Computed values

| formula | space group | theory | density [g cm⁻³] | formation energy with respect to competing phases [meV/atom] |
|---|---|---|---|---|
| tetragonal NaMnVF6 | #102 | r2SCAN+U | 3.50 | 0 |